Simulation summary

We ran SevenNet-l3i5 (machine-learned potential) on ilmenite NaNbO$_3$ and found that its unit cell volume (hexagonal axes, Z = 6) is 404.1 Å³. When Ga1 Li1 S2 (Pna2$_1$) is calculated with r²SCAN+D3, the unit cell volume is 314.4 Å³ and the number of atoms in the cell is 16. When In2 Nb1 O5 (P1) is calculated with r2SCAN meta-GGA, the unit cell volume is 880.0 Å³ and the number of atoms in the cell is 64. We ran DFT (PBE) on Fe1 S6 Ta3 (P6$_3$22) and found that its unit cell volume (Z = 2) is 333.4 Å³ and its volume per atom is 16.67 Å³. When Ca1 F5 V1 (C2/c) is calculated with r²SCAN+U, the unit cell volume (28 atoms) is 406.3 Å³. We ran r2SCAN meta-GGA on Ni1 Tb1 Zn1 (P$\bar{6}$2m) and found that its unit cell volume (Z = 3) is 158.0 Å³. When Bi2 Pb3 Te6 (R$\bar{3}$m) is calculated with r²SCAN+rVV10, the unit cell volume (hexagonal axes) is 1139 Å³ and the number of formula units Z is 3. We ran DFT-LDA on Pb1 S2 Se2 Sn3 (Cmmm) and found that its unit cell volume is 399.0 Å³ and its number of atoms in the cell is 16. We ran PBE+D3(BJ) on Pt1 S1 Se3 Sn1 (Pm) and found that its unit cell volume (Z = 1) is 130.8 Å³. We ran r²SCAN+rVV10 on NOF3 (P-3m1) and found that its unit cell volume (10 atoms) is 135.0 Å³ and its volume per atom is 13.50 Å³. We ran r2SCAN meta-GGA on Ba1 Br1 Cl1 H1 (Pm) and found that its unit cell volume is 217.4 Å³ and its number of atoms in the cell is 8. We ran HISS on Al2 N8 Sc3 Y3 (R3m) and found that its unit cell volume (hexagonal axes, 48 atoms) is 558.1 Å³. We ran r²SCAN+rVV10 on As1 Cs4 O3 (R$\bar{3}$m) and found that its unit cell volume (hexagonal axes) is 1797 Å³ and its number of atoms in the cell is 48. When S2 Se4 Sn2 Ti1 (C2/m) is calculated with r²SCAN+D3(BJ), the unit cell volume (18 atoms) is 432.6 Å³ and the volume per atom is 24.03 Å³. We ran PET-OMat-S (machine-learned potential) on C1 N1 Nb1 V1 (R3m) and found that its unit cell volume (hexagonal axes) is 122.3 Å³ and its number of atoms in the cell is 12. We ran DFT (PBEsol) on ordered Mg$_{0.5}$Cd$_{0.25}$Zn$_{0.25}$S (Cm) and found that its unit cell volume is 355.3 Å³ and its number of atoms in the cell is 16. When Cd1 Y5 (P4/mmm) is calculated with PET-MAD-S 1.6 (machine-learned potential), the unit cell volume (6 atoms) is 186.1 Å³. We ran DFT-LDA on Ag1 Ti2 (I4/mmm) and found that its unit cell volume is 95.96 Å³ and its number of atoms in the cell is 6. We ran r²SCAN+rVV10 on Cl3 Zr1 (P6$_3$/mcm) and found that its unit cell volume (8 atoms) is 209.7 Å³ and its volume per atom is 26.21 Å³. We ran r²SCAN+rVV10 on Au1 Gd1 Te2 (P$\bar{4}$2$_1$m) and found that its unit cell volume (Z = 2) is 229.9 Å³. We ran r2SCAN meta-GGA on Ca1 O4 Y1 (Cm) and found that its unit cell volume (12 atoms) is 166.9 Å³. We ran r²SCAN+rVV10 on Ba1 Ga2 Si1 Te6 (C2/c) and found that its unit cell volume is 1398 Å³ and its number of atoms in the cell is 40. We ran PET-OMat-S (machine-learned potential) on Au6 Li1 Pd1 (I4/mmm) and found that its unit cell volume (Z = 2) is 272.4 Å³. We ran rMS-RPBEl on Al1 Ga1 In2 N1 Sb3 (Pmm2) and found that its unit cell volume is 215.1 Å³, its number of atoms in the cell is 8 and its volume per atom is 26.89 Å³.